{"formula": "BaSrCoNiO5", "sg": "Pmmm", "xc": "GGA-PBE", "unit cell volume (Z = 1) [Å³]": 117.6}
{"formula": "FeCo3Ge", "sg": "Cmcm", "xc": "r2SCAN+rVV10", "unit cell volume (Z = 4) [Å³]": 226.9}
{"formula": "C3H6NSb", "sg": "C2/c", "xc": "MACE-MPA-0+D3(BJ) (machine-learned potential)", "unit cell volume [Å³]": 1105, "number of formula units Z": 8}
{"formula": "BiTeF", "sg": "P3m1", "xc": "r²SCAN", "unit cell volume (3 atoms) [Å³]": 77.85}
{"formula": "Hf9AlSi4", "sg": "Fmmm", "xc": "r²SCAN", "unit cell volume (224 atoms) [Å³]": 4144}
{"formula": "Zn3Ge5Re4O6N10", "sg": "Cm", "xc": "r²SCAN", "unit cell volume [Å³]": 585.2, "number of formula units Z": 2}
{"formula": "Zr4Cr2Ti5Mn", "sg": "Amm2", "xc": "HSE", "unit cell volume [Å³]": 415.5, "number of atoms in the cell": 24}
{"formula": "GaS", "sg": "R-3m", "xc": "PBE+D3(BJ)", "unit cell volume (hexagonal axes) [Å³]": 259.0, "number of formula units Z": 6}